1. rhombohedral Y8Ge3SbTe4 in R-3m, No. 166: r²SCAN+rVV10 ρλ product along the least favorable axis 49.1 ×10⁻¹⁶ Ω m²
2. orthorhombic Y4SiTe3 in Cmmm, No. 65: r²SCAN+rVV10 ρλ product along the least favorable axis 26.6 ×10⁻¹⁶ Ω m²
3. orthorhombic Fe5Sn in Cmmm, No. 65: r2SCAN meta-GGA ρλ product along the least favorable axis 11.4 ×10⁻¹⁶ Ω m², current spin polarisation P 72 %
4. orthorhombic BaNiAs in Pnma, No. 62: r²SCAN+rVV10 ρλ product along the least favorable axis 90.8 ×10⁻¹⁶ Ω m²
5. monoclinic CuNiMnSe3 in P21/m, No. 11: r²SCAN+rVV10 ρλ product along the least favorable axis 70.5 ×10⁻¹⁶ Ω m², current spin polarisation P 37 %
6. tetragonal Ru2AgZn9 in P4/mmm, No. 123: r2SCAN meta-GGA ρλ product along the least favorable axis 24.5 ×10⁻¹⁶ Ω m²
7. orthorhombic Sc3AuSi3 in Pnma, No. 62: r2SCAN meta-GGA ρλ product along the least favorable axis 54.7 ×10⁻¹⁶ Ω m²
8. Sc2Cu3Au in P4mm: r2SCAN meta-GGA ρλ product along the least favorable axis 22.4 ×10⁻¹⁶ Ω m²